DFT results

Q: What does r2SCAN+rVV10 give for a C49 ZrSi2(010)/hexagonal AlN(10-10) stack, coincidence cell 2 (remark: this method failed a lab check: work of separation)?
A: The work of separation is 2.15 J m-2.

Task: estimate the r2SCAN+rVV10 result for a cubic Ge(110)/tetragonal BAsO4(100) stack.
Answer: work of separation 0.626 J m-2, minimum atom–atom distance between film and substrate 1.90 angstrom and interface dipole potential step ΔV -0.330 eV

Q: What does r2SCAN+rVV10 give for R-3m Sr3V2O8(01-12) on Fm-3m KCl(110)?
A: The work of separation is 0.52 J m-2, the minimum atom–atom distance between film and substrate is 2.62 angstrom and the interface dipole potential step ΔV is -0.17 eV.

Task: estimate the r2SCAN+rVV10 result for a tetragonal Cu2ZnGeSe4(001)/PbFCl-type LaSF(101) stack, coincidence cell 2.
Answer: work of separation 0.747 J m-2, minimum atom–atom distance between film and substrate 2.27 angstrom and interface dipole potential step ΔV 0.0164 eV

Q: What does r2SCAN+rVV10 give for a tetragonal AlInAs2(100) [zincblende (110)]/tetragonal InGaAs2(100) [zincblende (110)] stack?
A: The work of separation is 1.72 J m-2, the d_min across the interface is 2.46 angstrom and the interfacial dipole shift is -0.03 eV.

Task: estimate the r2SCAN+rVV10 result for a hexagonal AlN(10-10)/orthorhombic Si2N2O(110) stack, coincidence cell 2.
Answer: work of separation 3.27 J m-2, minimum atom–atom distance between film and substrate 1.77 angstrom and interface dipole potential step ΔV -1.37 eV

Q: What does r2SCAN+rVV10 give for P4/nmm Bi2OS2(001) on P4/nmm NdOBr(001)?
A: The work of separation is 0.346 J m-2, the minimum atom–atom distance between film and substrate is 3.43 angstrom and the interface dipole potential step ΔV is -0.135 eV.

Q: What does r2SCAN+rVV10 give for a monoclinic HfSe3(001)/bixbyite Lu2O3(110) stack?
A: The work of separation is 0.56 J m-2, the minimum atom–atom distance between film and substrate is 2.96 angstrom and the interface dipole potential step ΔV is 0.16 eV.

Task: estimate the r2SCAN+rVV10 result for a cubic InP(110)/cubic ZnTe(110) stack.
Answer: work of separation 1.25 J m-2, minimum atom–atom distance between film and substrate 2.33 angstrom and interface dipole potential step ΔV -0.0463 eV

Q: What does r2SCAN+rVV10 give for a cubic Xe(100)/cubic PbS(100) stack?
A: The work of separation is 0.194 J m-2, the minimum atom–atom distance between film and substrate is 4.21 angstrom and the interface dipole potential step ΔV is -0.152 eV.

Q: What does r2SCAN+rVV10 give for a cubic NiAl(110)/cubic BaSnO3(100) stack, coincidence cell 2 (remark: this method failed a lab check: work of separation)?
A: The work of separation is 2.21 J m-2.

Q: What does r2SCAN+rVV10 give for a rhombohedral Al2O3(01-12)/rhombohedral AlF3(01-12) stack?
A: The work of separation is 1.54 J m-2, the minimum atom–atom distance between film and substrate is 1.72 angstrom and the interface dipole potential step ΔV is -3.13 eV.